First-principles data

rhombohedral GeSi [R-3m, No. 166]
functional: self-consistent phonons (a learned potential corrected by r2SCAN, on DFT's structure as the potential relaxed it when warm)
dynamical stabilization temperature (SCPH, r2SCAN-corrected potential): 0.0 K
anharmonicity score at room temperature for classical nuclei from SCPH with an r²SCAN-corrected ML potential: 0.14
lowest static phonon frequency among unit-cell-doubling modes at room temperature from SCPH using an r²SCAN-corrected interatomic potential: 69 cm^-1
static-limit frequency of the softest q = 0 optical phonon at room temperature from SCPH with a machine-learned force field corrected to r²SCAN: 83 cm^-1
lowest static mode wavenumber in the superlattice at room temperature from SCPH using an r2SCAN-corrected machine-learned force field: 43 cm^-1
SCPH vibrational entropy S_vib at room temperature (r2SCAN-corrected potential): 49.8 J/(mol K)